Formula  Space group  System  Theory  Remark  Result
Al2Ge2O7  C2/c  Co_{Al} defect  r2SCAN with HSE06 band edges  further charges may be stable  emission FWHM at 300 K for hole capture in charge state -1 0.69 eV
Au3SbS3  R3c  V_{S} defect, in the growth that favours it most  r2SCAN with HSE06 band edges  further charges may be stable  formation energy at the VBM for charge state +2 0.71 eV; formation energy at the VBM for charge state 0 1.46 eV; formation energy at the VBM for charge state -1 3.05 eV; formation energy at the VBM for charge state -2 4.48 eV
Hf2Ti2In  Pmmm  +1% biaxial strain in the (001) plane  PBEsol  -  volume per atom 20 Å3/atom
Ba2Pd4Ga3Sn  P-4m2  -  r2SCAN  -  volume per atom 22 Å3/atom
Mg3Ag3AuZn2  P-62m  -  r2SCAN  -  Ag 4d partial density of states at the Fermi level per eV per Ag atom 0.032; Au 5d partial density of states at the Fermi level per eV per Au atom 0.031; Zn 3d partial density of states at the Fermi level per eV per Zn atom 0.003
Nb2Mn3Sn  R-3m  on the lattice of Nb2Mn3Ge  PBEsol  -  density of states N(E) averaged over approximately E_F ± 0.2 eV 1.012 states/eV per atom; spin polarization near the Fermi level 52.28 %; max. atomic spin moment m_s 1.034 Bohr magnetons
SrCa5Zn4Ga2  P3m1  -  PBEsol  -  density of states N(E) averaged over approximately E_F ± 0.4 eV 0.599 states/eV per atom; mixing energy relative to Ca3Zn2Ga and Sr3Zn2Ga in the P-3m1 structure 9.469 meV/atom
ZrSSe  R-3m  -  r2SCAN+D3(BJ)  -  crystallographic density D_x 4.579 g/cc; nearest-neighbor distance averaged over all atoms 2.604 Å; unit-cell parameter a 3.728 Å; lattice parameter c 36.55 Å; ⟨d⟩ from the Zr site to its 6 NNs 2.626 Å
Sr2RuRhSi2  P-4m2  -  r2SCAN  -  μ_0M 0.047 T; spin polarisation P(E_F) 23 %
PbZnSeTe  P2/m  -  PBEsol  -  volume per atom 25 Å3/atom
Mg2CdO3  Immm  -  OFR2  -  calculated minimum direct band gap 2.656 eV
K2Mg[B6O7(OH)6]2·4H2O  P-1  -  r2SCAN  -  minimum hydrogen–oxygen bond distance d_min 0.97 Å; minimum boron–oxygen bond distance d_min 1.35 Å; minimum magnesium–oxygen bond distance d_min 2.05 Å; minimum potassium–oxygen bond distance d_min 2.72 Å
Ni2Pd3Pt  C2/m  -  r2SCAN  -  absolute value of the spin moment μ_S at the Ni site (SOC included) 1.05 Bohr magnetons; absolute value of the spin moment μ_S at the Pd site (SOC included) 0.26 Bohr magnetons; absolute value of the spin moment μ_S at the Pt site (SOC included) 0.39 Bohr magnetons; total m_s (with SOC) 3.08 μB per formula unit
SrCaTe4  P4/nbm  at 300 K  r2SCAN+rVV10  -  lattice thermal conductivity (k_L) 1.8 W/(m·K); κ_L (isotopically pure) 1.8 W/(m·K); lattice contribution to the thermal conductivity with 100 nm grains 1.3 W/(m·K); thermal diffusivity of the lattice 1.4 mm²/s; C_V/V 1.24 MJ/(m³ K); heat-capacity-weighted anharmonic phonon linewidth as a percentage of frequency 2.3
CoIn2SnO6  R3  -  r2SCAN+U  -  hull distance 26 meV/atom; crystallographic density D_x 6.93 g/cc; formation enthalpy with spin-orbit coupling -1.777 eV atom⁻¹
Ge4Se3S  Pmn21  holes  r2SCAN + spin-orbit coupling  The undoped crystal's own electrons and holes change the coefficient by 10 μV/K or more up to 10¹⁸ per cm³ at 900 K, and the second set's often at heavier doping and lower temperature too. Those values hang on the gap, and on giving electrons and holes the same relaxation time. r2SCAN usually makes a gap too narrow. HSE06 gives these bands a gap of 1.11 eV  maximum S²σ/τ at 300 K 19 ×10¹⁰ W/(m K² s); maximum S²σ/τ at 600 K 56 ×10¹⁰ W/(m K² s); maximum S²σ/τ at 900 K 96 ×10¹⁰ W/(m K² s)
ScMnCu4In2  P4/mmm  -  r2SCAN  -  logarithmic volume derivative of the magnetic moment 0.35; bulk modulus B 108 GPa
LaRhIrGa2  P4/nmm  -  r2SCAN  -  shear modulus μ 34.1 GPa; elastic modulus 94.5 GPa; Poisson ratio 0.38; crystallographic density D_x 10.1 g/cc; bulk modulus B 136 GPa; universal anisotropy index A^U 0.05
V4W2Zn3C3  C2/c  -  r2SCAN  -  V_zz(W) 12.4 ×10²¹ V/m²; EFG asymmetry parameter η at the W site 0.05
BaCo2B2  I4/mmm  -  r2SCAN  -  ⟨ε_2^inter⟩ (800–2500 nm) 16
SrZnGa  P63/mmc  -  r2SCAN  -  crystallographic density D_x 4.89 g/cc; decomposition energy ΔE_d (compound minus competing phases) 17 meV/atom; cohesive energy E_c 2.44 eV atom⁻¹; N(E_F) 0.61 per eV per atom
C18H12N2S2  C2  -  r2SCAN+rVV10  -  electron DOS mass m_de 7.1 m₀; effective density of states in the conduction band at 300 K 4.8e+20 cm^-3; ΔE to next CB 0.12 eV; valence-band hole effective mass 3.4 m₀; hole density-of-states effective mass 3.1 m₀; VB effective density of states at 300 K 1.4e+20 cm^-3
WSe1.267Te0.733  P63/mmc  random substitutional alloy  r2SCAN+rVV10  -  average W–Te nearest-neighbor distance 2.71 Å; average W–Se nearest-neighbor distance 2.54 Å
Zr4SiTe2  I4/mcm  -  r2SCAN  -  interband imaginary permittivity ε″ at 3 eV 10; interband imaginary permittivity ε″ at 5 eV 13